Computed values

Crystal & Symmetry & Functional & Result \\
\hline
Rh$_5$Ni$_6$Mn & Immm, no. 71 & DFT (r2SCAN) & Mn 3d projected DOS at the Fermi level (states/eV per Mn atom) 0.35; Ni 3d projected DOS at the Fermi level (states/eV per Ni atom) 0.73; Rh 4d projected DOS at the Fermi level (states/eV per Rh atom) 0.91 \\
Co$_4$MoHf & F$\bar{4}$3m, no. 216 & DFT (r2SCAN) & Hf 5d projected DOS at the Fermi level (states/eV per Hf atom) 0.31; Mo 4d projected DOS at the Fermi level (states/eV per Mo atom) 1.13; Co 3d projected DOS at the Fermi level (states/eV per Co atom) 0.93 \\
CoIr4Ga5 & P4/mmm & DFT (r2SCAN) & Co 3d projected DOS at the Fermi level (states/eV per Co atom) 0.34; Ir 5d projected DOS at the Fermi level (states/eV per Ir atom) 0.20; Ga 4s projected DOS at the Fermi level (states/eV per Ga atom) 0.043; Ga 4p projected DOS at the Fermi level (states/eV per Ga atom) 0.074 \\
AlAu$_5$Ag$_2$ & Pbam, no. 55 & DFT (r2SCAN) & Ag 4d projected DOS at the Fermi level (states/eV per Ag atom) 0.056; Au 5d projected DOS at the Fermi level (states/eV per Au atom) 0.082; Al 3p projected DOS at the Fermi level (states/eV per Al atom) 0.45 \\
IrFe$_2$Ti & P4/mmm, no. 123 & DFT (r2SCAN) & Ti 3d projected DOS at the Fermi level (states/eV per Ti atom) 0.31; Fe 3d projected DOS at the Fermi level (states/eV per Fe atom) 0.46; Ir 5d projected DOS at the Fermi level (states/eV per Ir atom) 0.20 \\
Ga$_4$Pd$_2$RhCa & R$\bar{3}$m, no. 166 & DFT (r2SCAN) & Ca 3d projected DOS at the Fermi level (states/eV per Ca atom) 0.33; Rh 4d projected DOS at the Fermi level (states/eV per Rh atom) 0.70; Pd 4d projected DOS at the Fermi level (states/eV per Pd atom) 0.27; Ga 4s projected DOS at the Fermi level (states/eV per Ga atom) 0.071; Ga 4p projected DOS at the Fermi level (states/eV per Ga atom) 0.36 \\
Ag$_2$PdBa$_4$ & C2/m, no. 12 & DFT (r2SCAN) & Ba 5d projected DOS at the Fermi level (states/eV per Ba atom) 0.70; Pd 4d projected DOS at the Fermi level (states/eV per Pd atom) 0.044; Ag 4d projected DOS at the Fermi level (states/eV per Ag atom) 0.022 \\
Yb$_3$Li$_4$Ge$_2$N$_6$ & C2/m, no. 12 & DFT (r2SCAN) & Yb 5d projected DOS at the Fermi level (states/eV per Yb atom) 0.011; Yb 4f projected DOS at the Fermi level (states/eV per Yb atom) 0.46; Ge 4s projected DOS at the Fermi level (states/eV per Ge atom) 0.001; Ge 4p projected DOS at the Fermi level (states/eV per Ge atom) 0.001; N 2p projected DOS at the Fermi level (states/eV per N atom) 0.005 \\